{"formula": "high-pressure UO3", "xc": "r2SCAN shifted to the HSE06 gap", "RI at 589 nm (along a)": 2.36, "index of refraction for b-polarized light (589 nm)": 2.44, "n (E ∥ c, λ = 589 nm)": 2.32}
{"formula": "TlTaV2O8", "sg": "Pnma", "xc": "r2SCAN shifted to the HSE06 gap", "RI at 589 nm (along a)": 2.20, "index of refraction for b-polarized light (589 nm)": 2.19, "n (E ∥ c, λ = 589 nm)": 2.22}
{"formula": "BaMnV2O8", "sg": "P-3", "xc": "r2SCAN+U shifted to the HSE06 gap", "no(589 nm)": 2.23, "n (E ∥ c, λ = 589 nm)": 2.21}
{"formula": "RbAgS3", "sg": "C2/c", "xc": "r2SCAN+rVV10 shifted to the HSE06 gap", "n (λ = 589 nm, E at 26° to c)": 2.25, "index of refraction for b-polarized light (589 nm)": 2.42, "index of refraction at 589 nm along a principal axis tilted 44° from a": 2.99}
{"formula": "CsAuCl2", "sg": "P63/mmc", "xc": "r2SCAN+rVV10 shifted to the HSE06 gap", "no(589 nm)": 1.53, "n (E ∥ c, λ = 589 nm)": 1.68}
{"formula": "ZnMnO(AsO4)", "sg": "Pnma", "xc": "r2SCAN+U shifted to the HSE06 gap", "RI at 589 nm (along a)": 1.86, "index of refraction for b-polarized light (589 nm)": 2.05, "n (E ∥ c, λ = 589 nm)": 1.94}
{"formula": "C11H14ClNO", "sg": "P-1", "xc": "r2SCAN+rVV10 shifted to the HSE06 gap", "principal refractive index at 589 nm (19° from b)": 1.56, "index of refraction at 589 nm along a principal axis tilted 25° from a": 1.81, "n (λ = 589 nm, E at 18° to c)": 1.92}
{"formula": "NaPbClF2", "sg": "Cmcm", "xc": "r2SCAN shifted to the HSE06 gap", "RI at 589 nm (along a)": 1.85, "index of refraction for b-polarized light (589 nm)": 1.79, "n (E ∥ c, λ = 589 nm)": 1.84}
{"formula": "Pb3(AsO4)Br3", "sg": "R3m", "xc": "r2SCAN shifted to the HSE06 gap with spin–orbit coupling", "no(589 nm)": 2.18, "n (E ∥ c, λ = 589 nm)": 2.04}
{"formula": "Ni2As2O7", "sg": "P1", "xc": "r2SCAN+U shifted to the HSE06 gap", "principal refractive index at 589 nm (35° from b)": 1.88, "n (λ = 589 nm, E at 17° to c)": 1.90, "index of refraction at 589 nm along a principal axis tilted 24° from a": 1.91}
{"formula": "V3O6(AsO4)", "sg": "P-4m2", "xc": "r2SCAN+rVV10 shifted to the HSE06 gap", "no(589 nm)": 2.36, "n (E ∥ c, λ = 589 nm)": 2.18}
{"formula": "SrPo(BO3)2", "sg": "R-3", "xc": "r2SCAN shifted to the HSE06 gap", "no(589 nm)": 1.99, "n (E ∥ c, λ = 589 nm)": 1.88}